Calculations on Fe2O3 (#156) with r2SCAN+U yield a unit cell volume of 444.4 Å³, a number of formula units Z of 8 and a volume per atom of 11.11 Å³.

With PET-MAD-S 1.6 (machine-learned potential), we obtain for hexagonal close-packed Li a unit cell volume (2 atoms) of 42.27 Å³.

Calculations on Zr6NiTe2 (P-62m) with DFT-LDA yield a unit cell volume (9 atoms) of 181.7 Å³.

Calculations on KBa3VAs4 (#218) with r2SCAN meta-GGA yield a unit cell volume (72 atoms) of 2406 Å³.

Calculations on Sr2ZrPbO6 (Pm) with r2SCAN meta-GGA yield a unit cell volume of 190.5 Å³ and a number of formula units Z of 1.

With SevenNet-0 (machine-learned potential), we obtain for SrCaRu2O6 (#121) a unit cell volume of 243.6 Å³ and a number of formula units Z of 2.

Calculations on GeSnSSe (#123) with DFT (PBE) yield a unit cell volume of 96.76 Å³ and a number of formula units Z of 1.

With r2SCAN+rVV10, we obtain for Ni3Zn3Al (#166) a unit cell volume (hexagonal axes) of 268.2 Å³, a number of atoms in the cell of 21 and a volume per atom of 12.77 Å³.

With OFR2, we obtain for TaRuCoGa (#216) a unit cell volume (16 atoms) of 219.2 Å³ and a volume per atom of 13.70 Å³.

Calculations on CdSeO4 (Pmn21) with r2SCAN meta-GGA yield a unit cell volume of 162.2 Å³ and a number of atoms in the cell of 12.

With rev-vdW-DF2, we obtain for NdIr2 (#227) a unit cell volume of 447.4 Å³, a number of formula units Z of 8 and a volume per atom of 18.64 Å³.

With PET-OMat-S+D3(BJ) (machine-learned potential), we obtain for AgGaSeS (#24) a unit cell volume of 365.6 Å³ and a number of formula units Z of 4.

Calculations on NaTi3Se6 (P-3m1) with GFN1-xTB (tight binding) (remark: doubtful: it relaxed to a cell whose proportions differ from the given one's by over 8%) yield a unit cell volume of 180.3 Å³ and a number of formula units Z of 1.

Calculations on tetragonal zircon BiVO4 (#141) with revTPSS yield a unit cell volume of 347.9 Å³ and a number of formula units Z of 4.

Calculations on 3R-MoS2 (R3m) with GFN1-xTB (tight binding) (remark: doubtful: it relaxed to a cell whose proportions differ from the given one's by over 8%) yield a unit cell volume (hexagonal axes) of 160.1 Å³, a number of atoms in the cell of 9 and a volume per atom of 17.79 Å³.

Calculations on CdGa6GeAs8 (#216) with r2SCAN+rVV10 yield a unit cell volume of 1492 Å³ and a number of formula units Z of 4.

Calculations on CoAuInBi (#31) with DFT (PBEsol) yield a unit cell volume (Z = 2) of 159.2 Å³.

With MACE-MPA-0+D3(BJ) (machine-learned potential), we obtain for GaCuS2 (#166) a unit cell volume (hexagonal axes) of 226.0 Å³ and a number of atoms in the cell of 12.

With PET-MAD-S 1.6 (machine-learned potential), we obtain for CdZnIn4O8 (#160) a unit cell volume (hexagonal axes) of 555.7 Å³ and a number of formula units Z of 3.

With r2SCAN meta-GGA, we obtain for MgTaVCoIr2Sb3 (#9) a unit cell volume (Z = 4) of 670.7 Å³.

Calculations on Sr2Pt2Sn (#15) with r2SCAN meta-GGA yield a unit cell volume (20 atoms) of 501.2 Å³ and a volume per atom of 25.06 Å³.

With r2SCAN meta-GGA, we obtain for Hf2SiO6 (#44) a unit cell volume of 199.6 Å³, a number of formula units Z of 2 and a volume per atom of 11.09 Å³.

With r2SCAN+D3(BJ), we obtain for SiCl4 (I-43m) a unit cell volume (Z = 2) of 328.7 Å³.

With EAM (force field), we obtain for PtNi7 (#12) a unit cell volume (16 atoms) of 177.5 Å³.